{"compound": "Ba₂OTe", "space_group": "Cmcm", "method": "r2SCAN", "conventional cell volume (Z = 4) [Å³]": 540.5, "volume per atom [Å³]": 33.78}
{"compound": "Nb₅W₃", "space_group": "P4/mmm", "method": "HSE12", "cell volume [Å³]": 135.5, "number of atoms in the cell": 8}
{"compound": "Bi₄AlGa₃O₁₂", "space_group": "P2", "method": "SevenNet-0 (machine-learned potential)", "unit cell volume [Å³]": 286.8, "number of formula units Z": 1}
{"compound": "V₇WO₁₆", "space_group": "Cm", "method": "r2SCAN+U", "unit cell volume [Å³]": 488.2, "number of atoms in the cell": 48}
{"compound": "Na2CuNbO4", "space_group": "P-6m2", "method": "PBEsol", "conventional cell volume [Å³]": 106.0, "number of atoms in the cell": 8}
{"compound": "ZnI3Br", "space_group": "I4122", "method": "PBE", "cell volume V (Z = 8) [Å³]": 6464, "volume per atom [Å³]": 161.6}
{"compound": "YbLu2Te4", "space_group": "R-3m", "method": "r2SCAN+rVV10", "unit cell volume (hexagonal axes, Z = 3) [Å³]": 673.9}
{"compound": "MnN2Br2", "space_group": "C2/m", "method": "r2SCAN+rVV10", "volume of the conventional unit cell (10 atoms) [Å³]": 242.2, "volume per atom [Å³]": 24.22}
{"compound": "wurtzite CdTe", "space_group": "P6₃mc", "method": "SCAN", "unit-cell volume (4 atoms) [Å³]": 139.5, "volume per atom [Å³]": 34.88}
{"compound": "Ba₃SSe₂", "space_group": "Immm", "method": "HSE06", "volume of the conventional unit cell [Å³]": 422.7, "number of atoms in the cell": 12}
{"compound": "C₈H₆Te₂", "space_group": "P2₁/c", "method": "r2SCAN+D3(BJ)-ATM", "cell volume (32 atoms) [Å³]": 433.7}
{"compound": "KMnS₂", "space_group": "C2/c", "method": "r2SCAN+rVV10", "volume of the conventional unit cell [Å³]": 410.6, "number of formula units Z": 4}